Simulation summary

crystal	symmetry	method	remark	lead of parallel spins over the best other order [meV per magnetic atom]
rhombohedral ErRu3O9	#166	DFT (r2SCAN)	4f moments left out	-183.6